r2SCAN+rVV10 gives LuBiTe3 (space group #160) a layer exfoliation energy of 22.0 meV/Å^2.
r2SCAN+rVV10 gives ThS3 (space group #11) a layer exfoliation energy of 17.8 meV/Å^2, an energy cost per atom of exfoliating a layer of 51 meV atom⁻¹ and a monolayer E_vac − E_VBM of 6.44 eV.